formula & space group & theory & result \\
\hline
Ti$_3$Nb$_2$C$_5$ & C2/m & r²SCAN+D3(BJ)-ATM & unit cell volume 210.7 Å³; number of atoms in the cell 20 \\
Ca4N2S & Cmcm & r²SCAN+rVV10 & unit cell volume 523.3 Å³; number of formula units Z 4; volume per atom 18.69 Å³ \\
AlNb$_3$ & P4/mmm & LDA & unit cell volume 66.82 Å³; number of atoms in the cell 4 \\
LaHS$_2$ & P2$_1$/m & SevenNet-l3i5 (machine-learned potential) & unit cell volume (Z = 2) 181.8 Å³ \\